Simulation summary

| Formula | Symmetry | Theory | Result |
|---|---|---|---|
| Co4CuNb | No. 216 | PET-OMat-S (machine-learned potential) | cell volume (24 atoms) 289.9 Å³ |
| Hg2GeSiAs4 | I-4 | optB88-vdW | cell volume (16 atoms) 411.0 Å³ |
| UHg2Tl3Se6 | No. 12 | r2SCAN+rVV10 | cell volume (24 atoms) 686.2 Å³; volume per atom 28.59 Å³ |
| ScAgO2 | No. 194 | BEEF-vdW | cell volume (8 atoms) 115.2 Å³ |